We ran DFT (r2SCAN) on trigonal Rb₃PuNb₂O₈ (P3̄m1, No. 164) and found that its electron mass (in the ab plane) is 3.4 m_e. We ran DFT (r2SCAN) on monoclinic SrF₃ (P2₁/m, No. 11) and found that its electron mass (along a) is 1.3 m_e. We ran r²SCAN+rVV10 on monoclinic Na₂CdSnSe₂S₂ (C2, No. 5) and found that its electron mass (at 4° from the normal to the ab plane) is 0.30 m_e, its electron mass (along b) is 0.38 m_e and its electron mass (at 4° from a) is 0.42 m_e. When K2Cu3As4O12 (C2/m) is calculated with DFT (r2SCAN), the electron mass (along b) is 2.8 m_e and the electron mass (at 3° from a) is 14 m_e. When triclinic (C₄H₁₀O₂N)Cl·H₂O (P1, No. 1) is calculated with r²SCAN+rVV10, the electron mass (at 10° from [101]) is 5.3 m_e, the electron mass (at 23° from [10−1]) is 16 m_e and the electron mass (at 16° from the normal to the ac plane) is 24 m_e. When monoclinic C₂H₆CuISe (P2₁/c, No. 14) is calculated with r²SCAN+rVV10, the electron mass (at 15° from a) is 0.54 m_e, the electron mass (along b) is 1.1 m_e and the electron mass (at 15° from the normal to the ab plane) is 3.1 m_e. When monoclinic BaLaInSe₄ (P2₁/m, No. 11) is calculated with r²SCAN+rVV10, the electron mass (at 11° from a) is 0.47 m_e, the electron mass (along b) is 0.54 m_e and the electron mass (at 11° from the normal to the ab plane) is 0.61 m_e. We ran r²SCAN+rVV10 on triclinic Tl₄Sn₅S₁₂ (P1̄, No. 2) and found that its electron mass (at 3° from a) is 0.36 m_e, its electron mass (at 3° from the normal to the ac plane) is 1.2 m_e and its electron mass (at 3° from c) is 1.8 m_e. We ran r²SCAN+U on monoclinic Cs₂LiCrO₄ (Cc, No. 9) and found that its electron mass (at 2° from a) is 8.2 m_e. We ran DFT (r2SCAN) on trigonal LiBiMgF₆ (P3̄1c, No. 163) and found that its electron mass (in the ab plane) is 1.3 m_e and its electron mass (along c) is 1.2 m_e. When triclinic C₃₀H₄₀S₈ (P1̄, No. 2) is calculated with r²SCAN+rVV10, the electron mass (at 3° from a) is 2.4 m_e. We ran DFT (r2SCAN) on trigonal CaIr₂As₂ (P3₂21, No. 154) and found that its electron mass (in the ab plane) is 0.98 m_e and its electron mass (along c) is 0.53 m_e. We ran r²SCAN+U on monoclinic MgCo₃MnO₈ (C2, No. 5) and found that its electron mass (at 18° from a) is 0.86 m_e, its electron mass (along b) is 2.3 m_e and its electron mass (at 18° from the normal to the ab plane) is 5.2 m_e. When monoclinic UIBr₃ (C2/m, No. 12) is calculated with r²SCAN+rVV10, the electron mass (along b) is 3.1 m_e and the electron mass (along a) is 7.3 m_e. When SrVO(PO4) (C2/c) is calculated with r²SCAN+U, the electron mass (along c) is 1.4 m_e. When tetragonal Tl₂HgSiS₄ (I4̄2m, No. 121) is calculated with r²SCAN+rVV10, the electron mass (in the ab plane) is 0.99 m_e and the electron mass (along c) is 0.23 m_e. When orthorhombic In₂TeO₆ (Pnnm, No. 58) is calculated with DFT (r2SCAN), the electron mass (along c) is 0.28 m_e, the electron mass (along b) is 0.29 m_e and the electron mass (along a) is 0.36 m_e. When orthorhombic Na₃NbS₄ (Fdd2, No. 43) is calculated with DFT (r2SCAN), the electron mass (along a) is 1.5 m_e, the electron mass (along b) is 1.6 m_e and the electron mass (along c) is 1.9 m_e. We ran r²SCAN+rVV10 on rhombohedral Tl₃Np₃ZrS₈ (R3̄m, No. 166) and found that its electron mass (in the ab plane) is 0.36 m_e and its electron mass (along c) is 8.9 m_e. When monoclinic C₁₀H₄Cl₆N₂ (C2/c, No. 15) is calculated with r²SCAN+rVV10, the electron mass (at 6° from c) is 4.8 m_e, the electron mass (at 6° from the normal to the bc plane) is 21 m_e and the electron mass (along b) is 22 m_e. When orthorhombic Sm₂GaSbO₇ (Imma, No. 74) is calculated with DFT (r2SCAN), the electron mass (along a) is 0.36 m_e, the electron mass (along c) is 0.39 m_e and the electron mass (along b) is 0.39 m_e. We ran r²SCAN+U on MgInMoF6 (P-31c) and found that its electron mass (in the ab plane) is 0.89 m_e and its electron mass (along c) is 1.3 m_e. We ran DFT (r2SCAN) on rhombohedral Na₂ThTeO₆ (R3̄, No. 148) and found that its electron mass (in the ab plane) is 0.96 m_e and its electron mass (along c) is 0.83 m_e. We ran DFT (r2SCAN) on Ni2GeSe4 (Pnma) and found that its electron mass (along b) is 1.4 m_e, its electron mass (along c) is 2.9 m_e and its electron mass (along a) is 7.7 m_e. When rhombohedral Na₄Ce₃HoS₈ (R3̄m, No. 166) is calculated with DFT (r2SCAN), the electron mass (in the ab plane) is 1.3 m_e and the electron mass (along c) is 1.2 m_e. When triclinic C₆H₆I₂N₂O (P1̄, No. 2) is calculated with r²SCAN+rVV10, the electron mass (at 16° from c) is 1.7 m_e, the electron mass (at 11° from [1−10]) is 7.8 m_e and the electron mass (at 18° from [110]) is 20 m_e. When monoclinic Cs₃LaAc₂S₆ (C2/m, No. 12) is calculated with r²SCAN+rVV10, the electron mass (along b) is 0.54 m_e, the electron mass (at 7° from a) is 0.55 m_e and the electron mass (at 7° from the normal to the ab plane) is 0.59 m_e. We ran r²SCAN+rVV10 on orthorhombic Rb₂MnCrS₄ (Fddd, No. 70) and found that its electron mass (along a) is 48 m_e. We ran DFT (r2SCAN) on Y2ZnTiO6 (R3) and found that its electron mass (in the ab plane) is 5.3 m_e and its electron mass (along c) is 3.8 m_e. We ran r²SCAN+rVV10 on monoclinic Fr₂Cd₂Te₂S (C2/m, No. 12) and found that its electron mass (along b) is 0.19 m_e, its electron mass (at 9° from a) is 0.22 m_e and its electron mass (at 9° from the normal to the ab plane) is 0.30 m_e. When monoclinic ZrS₂Cl₂ (C2/m, No. 12) is calculated with r²SCAN+rVV10, the electron mass (along [101]) is 1.1 m_e, the electron mass (along b) is 9.7 m_e and the electron mass (along [10−1]) is 16 m_e. When monoclinic Ca₂Ti₃O₈ (C2/m, No. 12) is calculated with DFT (r2SCAN), the electron mass (at 6° from c) is 1.6 m_e, the electron mass (along b) is 1.9 m_e and the electron mass (at 6° from the normal to the bc plane) is 6.2 m_e.